Calculated properties

According to HSE, the F interstitial in amorphous silicon-nitrogen-oxygen (40 at.% Si, 40 at.% N and 20 at.% O) (mean over sites) (remark: this method failed its lab check in oxides; a learned potential made the glass; the carrier often lies away from the defect) has a transition level above valence band (0/-1) of 0.98 eV and a transition level below conduction band (0/-1) of 3.70 eV.
According to r2SCAN+rVV10 shifted to the HSE06 gap, Cs₄H₂S [I-42d] has an onset of direct absorption at 1 per μm of 3.82 eV, a theoretical onset above band gap of 0.21 eV, an onset of direct absorption at 10 per μm of 3.97 eV, a direct absorption at 589 nm of 0.00 per μm and an efficiency of an ideal solar cell 0.5 μm thick by direct absorption of 0.2 %.
According to r2SCAN+rVV10 with HSE06 band edges, C2/m Ni₃Sn₄(001) on top of P-4m2 AlGaAs₂(001) [zincblende (100)] (remark: this method failed a lab check: a barrier's change between two metals on one substrate) has an electron barrier of 1.12 eV and a hole barrier of 0.63 eV.
At the r2SCAN with HSE06 band edges level, Fe on Li's site in LiSi2N3 [Cmc21] (in the growth that favours it most) shows a formation energy with Fermi level at valence band top (charge -3) of 18.68 eV.
At the HSE06+SOC level, n-type carriers in Bi₃O₆Sc [R-3] shows a Seebeck coefficient at 600 K (doping 1e+18 per cm³) of -676 μV/K, a Seebeck coefficient at 600 K (doping 1e+19 per cm³) of -478 μV/K, a Seebeck coefficient at 600 K (doping 1e+20 per cm³) of -282 μV/K and a Seebeck coefficient at 600 K (doping 1e+21 per cm³) of -108 μV/K.
At the revTPSS level, AgBa₂O₆Sb [I4/m] (remark: doubtful) shows a hole mass (harmonic mean over directions) of 2.021 m_e.
According to r²SCAN, Ba3In4Ge2 [C2/m] has a bulk modulus of 36 GPa.
At the r²SCAN level, MgS₂Zn [Cm] (at 600 K) shows a frequency below which heat is carried (50%) of 48 cm-1 and a frequency below which heat is carried (90%) of 128 cm-1.
According to r2SCAN+U+rVV10, Cl₆Cu₂MnRb₂ [C2/m] has a mean field temperature of 12 K, a Curie Weiss temperature of -21 K, a magnon bandwidth of 1.7 meV and a fastest magnon speed of 1.3 km/s.
According to r²SCAN, B₂N₄Sr₃ [Pm-3m] has a mean on site force constant (Sr) of 97 N/m, a mean on site force constant (B) of 581 N/m and a mean on site force constant (N) of 339 N/m.
At the HSE level, AlN₄Sc₂Y [R-3m] (-0.8% biaxial strain in the (10-10) plane) shows a lowest optical phonon at the zone centre (negative if imaginary) of 139.8 cm⁻¹.
At the r²SCAN level, SrInSn3 [Pnma] shows a field gradient Vzz (Sr) of -1.33 ×10²¹ V/m², a field gradient's asymmetry (Sr) of 0.61, a quadrupole coupling size (Sr) of 9.83 MHz, a highest NQR line (Sr) of 1.59 MHz, a field gradient Vzz (In) of -4.01 ×10²¹ V/m² and a field gradient's asymmetry (In) of 0.57.
At the SevenNet-l3i5 (machine-learned potential) level, Cu₃La₂Si [Pmm2] shows a lowest optical phonon at the zone centre (negative if imaginary) of 67.66 cm⁻¹.
At the r2SCAN+rVV10 with HSE06 band edges level, I-4 Cu₂ZnSnS₄(100) covered by Pna2₁ MgGeN₂(010) shows a valence offset (film less substrate) of -1.74 eV and a conduction offset (film less substrate) of 1.09 eV.
According to r²SCAN, Ir₅Nb₄W [P4/mmm] has a resistivity times mean free path along worst axis of 9.59 ×10⁻¹⁶ Ω m².
According to r2SCAN with HSE06 band edges, an Al substitutional on Mg in GeMg₂N₄Sn [Pmn2₁] has a transition level above valence band (+1/0) of 2.70 eV and a transition level below conduction band (+1/0) of 0.03 eV.